DFT results

cubic HgCd$_{3}$S$_{4}$ [P$\bar{4}$3m], point defect v$_{Hg}$ / HSE (remark: further charges may be stable) / transition level above valence band (+4/+2) 0.24 eV / transition level below conduction band (+4/+2) 1.43 eV / transition level above valence band (+2/0) 0.73 eV / transition level below conduction band (+2/0) 0.93 eV / transition level above valence band (0/-2) 0.84 eV / transition level below conduction band (0/-2) 0.82 eV